crystal; symmetry; case; functional; result
monoclinic Ba1 Ca1 Nb4 O8; No. 11; temperature: 300, mass of: Ba, mass: 40.1; Boltzmann equation in r2SCAN, with Ba's mass set to 40.1; "share of κ_lat due to interband phonon tunnelling at room temperature (r2SCAN, Boltzmann equation, mass substitution on one element) 2 %; four-phonon contribution to the total scattering rate of heat-carrying phonons at room temperature with one element's mass modified (BTE, r2SCAN) 3 %; phonon MFP at 50% κL accumulation at room temperature from the r2SCAN BTE with the atomic mass of one element modified 68.3 nm; lattice thermal conductivity along the a axis at room temperature from the Boltzmann transport equation in r2SCAN with the atomic mass of one element changed 30.46 W/m-K; b-direction κph at room temperature from the Peierls–Boltzmann equation at the r²SCAN level, with one element assigned a different atomic mass 27.77 W/m-K; κph ∥ c (300 K, phonon BTE, DFT-r2SCAN, modified mass for one element) 8.96 W/m-K"
monoclinic Dy1 O2 Te1 Y1; No. 14; temperature: 300, mass of: Y, mass: 162.5; Boltzmann equation in r2SCAN, with Y's mass set to 162.5; "share of κ_lat due to interband phonon tunnelling at room temperature (r2SCAN, Boltzmann equation, mass substitution on one element) 6 %; four-phonon contribution to the total scattering rate of heat-carrying phonons at room temperature with one element's mass modified (BTE, r2SCAN) 9 %; phonon MFP at 50% κL accumulation at room temperature from the r2SCAN BTE with the atomic mass of one element modified 10.8 nm"
BaCu7Tl3P16; P-43n; temperature: 300, mass of: Tl, mass: 70.0; Boltzmann equation in r2SCAN, with Tl's mass set to 70; "share of κ_lat due to interband phonon tunnelling at room temperature (r2SCAN, Boltzmann equation, mass substitution on one element) 8 %; four-phonon contribution to the total scattering rate of heat-carrying phonons at room temperature with one element's mass modified (BTE, r2SCAN) 14 %; phonon MFP at 50% κL accumulation at room temperature from the r2SCAN BTE with the atomic mass of one element modified 68.9 nm"
triclinic Cs4 Lu1 O8 Sc3; No. 1; temperature: 300, mass of: Lu, mass: 45.0; Boltzmann equation in r2SCAN, with Lu's mass set to 45; "share of κ_lat due to interband phonon tunnelling at room temperature (r2SCAN, Boltzmann equation, mass substitution on one element) 47 %; four-phonon contribution to the total scattering rate of heat-carrying phonons at room temperature with one element's mass modified (BTE, r2SCAN) 24 %; phonon MFP at 50% κL accumulation at room temperature from the r2SCAN BTE with the atomic mass of one element modified 1.1 nm"
cubic As1 Ca1 Na1; No. 216; temperature: 300, mass of: As, mass: 209.0; Boltzmann equation in r2SCAN, with As's mass set to 209; "share of κ_lat due to interband phonon tunnelling at room temperature (r2SCAN, Boltzmann equation, mass substitution on one element) 3 %; four-phonon contribution to the total scattering rate of heat-carrying phonons at room temperature with one element's mass modified (BTE, r2SCAN) 6 %; phonon MFP at 50% κL accumulation at room temperature from the r2SCAN BTE with the atomic mass of one element modified 32.1 nm"
cubic Nd2 O7 Pb2; No. 227; temperature: 300, mass of: Nd, mass: 300.0; Boltzmann equation in r2SCAN, with Nd's mass set to 300; "share of κ_lat due to interband phonon tunnelling at room temperature (r2SCAN, Boltzmann equation, mass substitution on one element) 8 %; four-phonon contribution to the total scattering rate of heat-carrying phonons at room temperature with one element's mass modified (BTE, r2SCAN) 6 %; phonon MFP at 50% κL accumulation at room temperature from the r2SCAN BTE with the atomic mass of one element modified 150.7 nm"